DFT results

[r²SCAN] Zr4CON2 in P2/m: cell volume V = 98.72 Å³, number of atoms in the cell = 8, volume per atom = 12.34 Å³
[r²SCAN+D3(BJ)] Bi3SbTe4Br4 in Cm: cell volume (Z = 2) = 856.1 Å³, volume per atom = 35.67 Å³